DFT results

AuInSe2 [I-42m] by HSE06 with independent particles, at long wavelengths => static birefringence Δn (HSE06, IPA) 0.024, static refractive index (HSE06, independent-particle approximation) 2.61
spinel MnCr2O4 by HSE06 with independent particles, at long wavelengths => static birefringence Δn (HSE06, IPA) 0.000, static refractive index (HSE06, independent-particle approximation) 2.04